crystal, symmetry, functional, remark, result
Sr4AuZn3, Pmm2, r2SCAN+rVV10, -, unit-cell volume (8 atoms) 241.8 Å³
NdZn3P3, P63/mmc, PBE, -, unit cell volume 285.0 Å³; number of formula units Z 2
PdSn, P6_3/mmc, r2SCAN+rVV10, -, volume of the unit cell (4 atoms) 79.39 Å³; volume per atom 19.85 Å³
alpha-oxygen (O), -, rVV10, doubtful, cell volume (4 atoms) 67.55 Å³; volume per atom 16.89 Å³